We ran r2SCAN on Sc₁₂Ni₆Ge (Im3̄) and found that its hull distance is 31 meV/atom, its cohesive energy Ec is 4.63 eV atom⁻¹, its DOS at EF is 1.15 per eV per atom, its γ_band is 51.7 mJ/(mol K²) and its calculated density is 4.48 g/cm3. When TiTa₄Nb₄ (I4/mmm) is calculated with r2SCAN, the hull distance is 26 meV/atom, the cohesive energy Ec is 6.89 eV atom⁻¹, the DOS at EF is 1.32 per eV per atom, the γ_band is 28.08 mJ/(mol K²), the calculated density is 11.77 g/cm3 and the energy of formation including the spin-orbit interaction is 0.016 eV atom⁻¹. When Pd₆Ag₅Bi (Cmmm) is calculated with r2SCAN, the hull distance is 13 meV/atom, the cohesive energy Ec is 3.56 eV atom⁻¹, the DOS at EF is 0.30 per eV per atom, the γ_band is 8.6 mJ/(mol K²), the calculated density is 11.54 g/cm3 and the energy of formation including the spin-orbit interaction is -0.107 eV atom⁻¹. When RuSn (Pm3̄m) is calculated with r2SCAN, the hull distance is 63 meV/atom, the cohesive energy Ec is 4.84 eV atom⁻¹, the DOS at EF is 0.17 per eV per atom, the γ_band is 0.78 mJ/(mol K²), the calculated density is 11.05 g/cm3 and the energy of formation including the spin-orbit interaction is -0.058 eV atom⁻¹. We ran r2SCAN on Zr₂Co₂In (Cmmm) and found that its hull distance is 27 meV/atom, its cohesive energy Ec is 4.97 eV atom⁻¹, its DOS at EF is 0.51 per eV per atom, its γ_band is 6.05 mJ/(mol K²) and its calculated density is 7.78 g/cm3. When La2Cu2AsO2S (P4mm) is calculated with r2SCAN, the hull distance is 77 meV/atom, the cohesive energy Ec is 5.48 eV atom⁻¹, the DOS at EF is 0.20 per eV per atom, the γ_band is 3.68 mJ/(mol K²) and the calculated density is 6.41 g/cm3. When WMo2Cr (P4/mmm) is calculated with r2SCAN, the hull distance is 128 meV/atom, the cohesive energy Ec is 5.55 eV atom⁻¹, the DOS at EF is 0.46 per eV per atom, the γ_band is 4.36 mJ/(mol K²), the calculated density is 12 g/cm3 and the energy of formation including the spin-orbit interaction is 0.129 eV atom⁻¹. We ran r2SCAN on Mg₂ZnSn (Fm3̄m) and found that its hull distance is 168 meV/atom, its cohesive energy Ec is 2.08 eV atom⁻¹, its DOS at EF is 0.25 per eV per atom, its γ_band is 2.36 mJ/(mol K²), its calculated density is 4.65 g/cm3 and its energy of formation including the spin-orbit interaction is -0.041 eV atom⁻¹. We ran r2SCAN on La6Co2Bi (Immm) and found that its hull distance is 122 meV/atom, its cohesive energy Ec is 4.16 eV atom⁻¹, its DOS at EF is 0.84 per eV per atom, its γ_band is 17.82 mJ/(mol K²), its calculated density is 7.10 g/cm3 and its energy of formation including the spin-orbit interaction is -0.226 eV atom⁻¹. We ran r2SCAN on TiNb₂Sn (P4₂/mmc) and found that its hull distance is 44 meV/atom, its cohesive energy Ec is 5.45 eV atom⁻¹, its DOS at EF is 1.15 per eV per atom, its γ_band is 10.88 mJ/(mol K²), its calculated density is 7.92 g/cm3 and its energy of formation including the spin-orbit interaction is -0.248 eV atom⁻¹. When La3IrPt2Ga3 (P-62m) is calculated with r2SCAN, the hull distance is 0.0 meV/atom, the cohesive energy Ec is 5.34 eV atom⁻¹, the DOS at EF is 0.51 per eV per atom, the γ_band is 10.80 mJ/(mol K²), the calculated density is 10.35 g/cm3 and the energy of formation including the spin-orbit interaction is -1.015 eV atom⁻¹. When Cu₇Ag (C2/m) is calculated with r2SCAN, the hull distance is 66 meV/atom, the cohesive energy Ec is 3.70 eV atom⁻¹, the DOS at EF is 0.30 per eV per atom, the γ_band is 5.60 mJ/(mol K²) and the calculated density is 9.38 g/cm3. We ran r2SCAN on Hf₄C₂AsP (P6̄m2) and found that its hull distance is 50 meV/atom, its cohesive energy Ec is 7.04 eV atom⁻¹, its DOS at EF is 0.41 per eV per atom, its γ_band is 7.84 mJ/(mol K²), its calculated density is 11.3 g/cm3 and its energy of formation including the spin-orbit interaction is -1.168 eV atom⁻¹. When NbV₂Ru (Fm3̄m) is calculated with r2SCAN, the hull distance is 62 meV/atom, the cohesive energy Ec is 5.77 eV atom⁻¹, the DOS at EF is 0.50 per eV per atom, the γ_band is 4.76 mJ/(mol K²) and the calculated density is 8.62 g/cm3. When Zr₂Pd₃Ga₄ (Cmce) is calculated with r2SCAN, the hull distance is 37 meV/atom, the cohesive energy Ec is 4.59 eV atom⁻¹, the DOS at EF is 0.58 per eV per atom, the γ_band is 12.42 mJ/(mol K²) and the calculated density is 8.67 g/cm3. We ran r2SCAN on La₃Pd₇Cu₂ (R3̄m) and found that its hull distance is 37 meV/atom, its cohesive energy Ec is 4.71 eV atom⁻¹, its DOS at EF is 0.51 per eV per atom, its γ_band is 14.4 mJ/(mol K²) and its calculated density is 9.58 g/cm3. When Tl₆SeO₁₂ (R3̄) is calculated with r2SCAN, the hull distance is 13 meV/atom, the cohesive energy Ec is 3.33 eV atom⁻¹, the DOS at EF is 0.018 per eV per atom, the γ_band is 0.8 mJ/(mol K²), the calculated density is 9.86 g/cm3 and the energy of formation including the spin-orbit interaction is -0.716 eV atom⁻¹. We ran r2SCAN on Ca3Ag2Ge3 (Cmcm) and found that its hull distance is 34 meV/atom, its cohesive energy Ec is 3.51 eV atom⁻¹, its DOS at EF is 0.37 per eV per atom, its γ_band is 7.04 mJ/(mol K²) and its calculated density is 5.12 g/cm3. When Ni₆Ge₂As (P6̄2m) is calculated with r2SCAN, the hull distance is 20 meV/atom, the cohesive energy Ec is 4.53 eV atom⁻¹, the DOS at EF is 0.22 per eV per atom, the γ_band is 4.59 mJ/(mol K²) and the calculated density is 8.83 g/cm3. When V₅W₄Rh (P4/mmm) is calculated with r2SCAN, the hull distance is 58 meV/atom, the cohesive energy Ec is 6.21 eV atom⁻¹, the DOS at EF is 0.67 per eV per atom, the γ_band is 15.8 mJ/(mol K²), the calculated density is 12.71 g/cm3 and the energy of formation including the spin-orbit interaction is -0.137 eV atom⁻¹. When RhIrPt₂ (I4̄m2) is calculated with r2SCAN, the hull distance is 42 meV/atom, the cohesive energy Ec is 5.96 eV atom⁻¹, the DOS at EF is 1.24 per eV per atom, the γ_band is 11.72 mJ/(mol K²), the calculated density is 19.49 g/cm3 and the energy of formation including the spin-orbit interaction is 0.010 eV atom⁻¹. We ran r2SCAN on BaPd₂Ag₁₀ (Fmmm) and found that its hull distance is 40 meV/atom, its cohesive energy Ec is 3.12 eV atom⁻¹, its DOS at EF is 0.33 per eV per atom, its γ_band is 10.1 mJ/(mol K²) and its calculated density is 9.49 g/cm3. We ran r2SCAN on Ni₇AlSi₂ (I4/mmm) and found that its hull distance is 85 meV/atom, its cohesive energy Ec is 4.96 eV atom⁻¹, its DOS at EF is 0.36 per eV per atom, its γ_band is 8.5 mJ/(mol K²) and its calculated density is 7.04 g/cm3. When Ba₂MgIr₄Si₄ (Cmcm) is calculated with r2SCAN, the hull distance is 15 meV/atom, the cohesive energy Ec is 5.68 eV atom⁻¹, the DOS at EF is 0.44 per eV per atom, the γ_band is 11.3 mJ/(mol K²), the calculated density is 8.98 g/cm3 and the energy of formation including the spin-orbit interaction is -0.856 eV atom⁻¹. When Y₃CoZn (C2/m) is calculated with r2SCAN, the hull distance is 89 meV/atom, the cohesive energy Ec is 3.83 eV atom⁻¹, the DOS at EF is 0.90 per eV per atom, the γ_band is 10.65 mJ/(mol K²) and the calculated density is 5.37 g/cm3. We ran r2SCAN on La₂CuIn₃ (Pmm2) and found that its hull distance is 28 meV/atom, its cohesive energy Ec is 3.71 eV atom⁻¹, its DOS at EF is 0.59 per eV per atom, its γ_band is 8.40 mJ/(mol K²) and its calculated density is 7.09 g/cm3. We ran r2SCAN on CePSe (C2/m) and found that its hull distance is 0.0 meV/atom, its cohesive energy Ec is 5.00 eV atom⁻¹, its DOS at EF is 0.16 per eV per atom, its γ_band is 1.11 mJ/(mol K²) and its calculated density is 5.74 g/cm3. We ran r2SCAN on Y₇Fe₂Te₂ (Imm2) and found that its hull distance is 54 meV/atom, its cohesive energy Ec is 4.41 eV atom⁻¹, its DOS at EF is 0.34 per eV per atom, its γ_band is 8.7 mJ/(mol K²), its calculated density is 5.47 g/cm3 and its energy of formation including the spin-orbit interaction is -0.528 eV atom⁻¹. When Ca₂Cu₃AgGe₄ (P4̄m2) is calculated with r2SCAN, the hull distance is 69 meV/atom, the cohesive energy Ec is 3.75 eV atom⁻¹, the DOS at EF is 0.35 per eV per atom, the γ_band is 8.3 mJ/(mol K²) and the calculated density is 6.17 g/cm3. We ran r2SCAN on La₆Mg₅Zn (Cmmm) and found that its hull distance is 11 meV/atom, its cohesive energy Ec is 2.95 eV atom⁻¹, its DOS at EF is 1.03 per eV per atom, its γ_band is 29.2 mJ/(mol K²) and its calculated density is 4.62 g/cm3. When ZrCuAg (P6̄m2) is calculated with r2SCAN, the hull distance is 81 meV/atom, the cohesive energy Ec is 4.21 eV atom⁻¹, the DOS at EF is 0.63 per eV per atom, the γ_band is 4.44 mJ/(mol K²) and the calculated density is 8.61 g/cm3. When Y5Ir4Au (P4/mmm) is calculated with r2SCAN, the hull distance is 0.0 meV/atom, the cohesive energy Ec is 6.14 eV atom⁻¹, the DOS at EF is 0.28 per eV per atom, the γ_band is 6.7 mJ/(mol K²), the calculated density is 11.38 g/cm3 and the energy of formation including the spin-orbit interaction is -0.869 eV atom⁻¹.